Computed values

## trigonal Sr₃Ga₃SbSi₂O₁₄ in P321, no. 150
r²SCAN results
remark: signs depend on the cell's orientation
piezoelectric constant d11: -4.7 pC/N
piezoelectric constant d14: 0.4 pC/N

## β-B2O3 in Cmc21
r²SCAN results
remark: signs depend on the cell's orientation
piezoelectric constant d15: -0.9 pC/N
piezoelectric constant d24: 4.3 pC/N
piezoelectric constant d31: 0.1 pC/N
piezoelectric constant d32: 1.9 pC/N
piezoelectric constant d33: -1.6 pC/N

## monoclinic AsS₂ in P2₁, no. 4
r2SCAN+rVV10 and r2SCAN results
remark: signs depend on the cell's orientation
piezoelectric constant d34: 2.4 pC/N
piezoelectric constant d36: -0.2 pC/N

## BeGeAs2 in I-42d
r²SCAN results
remark: signs depend on the cell's orientation
piezoelectric constant d14: -2.0 pC/N
piezoelectric constant d36: -2.1 pC/N

## Mn3VSe4 in P-43m
r2SCAN+U+rVV10 and HSE06 results
remark: signs depend on the cell's orientation
piezoelectric constant d15: -9.8 pC/N
piezoelectric constant d22: 1.3 pC/N
piezoelectric constant d31: 0.0 pC/N
piezoelectric constant d33: -0.8 pC/N

## tetragonal Ca₄ZnCoSi₄O₁₄ in P-4, no. 81
r2SCAN+U and HSE06 results
remark: signs depend on the cell's orientation
piezoelectric constant d14: -6.0 pC/N
piezoelectric constant d15: -1.5 pC/N
piezoelectric constant d31: 0.4 pC/N
piezoelectric constant d36: 2.0 pC/N

## hexagonal SrZrSi₃O₉ in P-6c2, no. 188
r²SCAN results
remark: signs depend on the cell's orientation
piezoelectric constant d22: 0.8 pC/N

## monoclinic B₂S₂O₉ in C2, no. 5
r2SCAN+rVV10 and r2SCAN results
remark: signs depend on the cell's orientation
piezoelectric constant d34: -3.0 pC/N
piezoelectric constant d36: -1.3 pC/N

## orthorhombic Ca₂ZnBi₂ in Cmc2₁, no. 36
r2SCAN+rVV10 and r2SCAN results
remark: signs depend on the cell's orientation
piezoelectric constant d15: -1.9 pC/N
piezoelectric constant d24: -12.6 pC/N
piezoelectric constant d31: -16.5 pC/N
piezoelectric constant d32: -26.0 pC/N
piezoelectric constant d33: 74.3 pC/N

## half-Heusler ScNiSb in F-43m
r²SCAN results
remark: signs depend on the cell's orientation
piezoelectric constant d14: 0.5 pC/N

## orthorhombic ZnBeS₂ in Pmc2₁, no. 26
r²SCAN results
remark: signs depend on the cell's orientation
piezoelectric constant d15: -0.6 pC/N
piezoelectric constant d24: -0.9 pC/N
piezoelectric constant d31: -0.3 pC/N
piezoelectric constant d32: -0.3 pC/N
piezoelectric constant d33: 0.1 pC/N

## CuGa2AsSe2 in Cmc21
r²SCAN results
remark: signs depend on the cell's orientation
piezoelectric constant d15: 1.8 pC/N
piezoelectric constant d24: 7.9 pC/N
piezoelectric constant d31: 0.4 pC/N
piezoelectric constant d32: 1.2 pC/N
piezoelectric constant d33: -4.8 pC/N

## orthorhombic La₅Y₃O₁₂ in I2₁2₁2₁, no. 24
r²SCAN results
remark: signs depend on the cell's orientation
piezoelectric constant d14: -0.4 pC/N
piezoelectric constant d25: -0.3 pC/N
piezoelectric constant d36: -1.1 pC/N

## orthorhombic HfGeS₄ in Cmc2₁, no. 36
r2SCAN+rVV10 and r2SCAN results
remark: signs depend on the cell's orientation
piezoelectric constant d15: 4.0 pC/N
piezoelectric constant d24: 3.8 pC/N
piezoelectric constant d31: -0.9 pC/N
piezoelectric constant d32: 1.3 pC/N
piezoelectric constant d33: 0.0 pC/N

## orthorhombic Al₄CO₄ in Cmc2₁, no. 36
r²SCAN results
remark: signs depend on the cell's orientation
piezoelectric constant d15: -3.7 pC/N
piezoelectric constant d24: 2.2 pC/N
piezoelectric constant d31: -2.0 pC/N
piezoelectric constant d32: 0.8 pC/N
piezoelectric constant d33: 0.2 pC/N

## monoclinic NaHSO₄·H₂O in Cc, no. 9
r²SCAN results
remark: signs depend on the cell's orientation
piezoelectric constant d31: 4.7 pC/N
piezoelectric constant d32: -0.9 pC/N
piezoelectric constant d33: 1.1 pC/N
piezoelectric constant d35: -14.1 pC/N